Computed values

Q: What does HSE06 give for γ-GeTe [Pnma] (carriers: electrons)?
A: The electron mass in HSE06, in the lightest direction is 0.12 mₑ, the electron mass in HSE06, in the heaviest direction is 0.29 mₑ, the assured density-of-states mass of the electrons in HSE06 is 0.46 mₑ, the complexity factor of the electrons in HSE06 is 4.6, the assured complexity factor of the electrons in HSE06 is 2.6 and the least vertical distance from the electrons' band to the next, near its edge, in HSE06 is 0.00 eV.